Simulation summary

Compound; Symmetry; Method; Remark; Formation energy [eV/atom]; expt.
Ga₅Co₄Fe; P4/mmm; r²SCAN; -; -0.15; -
ordered Mg₀.₆Hg₀.₄Se; R3m; PET-OMAD-S (machine-learned potential); -; -0.80; -
IrCa₂Sr₃; C2/c; r2SCAN+rVV10; -; -0.08; -
AlP (aluminum phosphide); P6₃/mmc; WC; -; -0.34; AlP (F-43m): formation enthalpy = -39.8 kcal/mol (298 K)
ZnCdSe4; P21/c; PBEsol; -; -0.32; -
BiRbGeS₄; P2₁/c; r2SCAN0; -; -0.77; -
GaAlS₂Se; Cm; HSE06; -; -0.92; -
LuFrSe₂; R-3m; r2SCAN+rVV10; -; -1.92; -
CeLaNa₂F₈; I-4m2; r2SCAN+U; -; -3.97; -
ZrFeLi₄O₆; C2; r2SCAN+U; -; -2.41; -
TiGeO₂; P-1; r2SCAN+U; -; -2.40; -
Cu₄Pd₄Mg; I4/mmm; vdW-DF2; doubtful: it includes the strain energy of another functional's geometry; -0.17; -
AgLi₆F₁₂; R-3; r²SCAN; -; -2.20; -
Ca₂Rb₂O₃; P2₁/c; r²SCAN; -; -2.23; -
USc₂Rb₂Se₆; C2/m; r2SCAN+rVV10; -; -1.79; -
PtTe₄; P4/m; r2SCAN+rVV10; -; -0.09; -
AuI₅; C2/c; r2SCAN+rVV10; -; -0.03; -
PtMnFe₂; Fm-3m; RPA@PBEsol; doubtful: it includes the strain energy of another functional's geometry; -0.12; -
YSrBa₂O₄; P2/m; r²SCAN; -; -2.93; -
YLaN₂; Pnma; r²SCAN; -; -1.64; -
BaSrZn2; R3m; r2SCAN+rVV10; -; -0.19; -
VMg₂O₄; C2/m; HSE06; -; -2.65; -
Ga5PAs3Sb; R3m; HSE06; doubtful: it includes the strain energy of another functional's geometry; -0.40; -
Si₂CGe; P6₃mc; N12; -; 0.37; -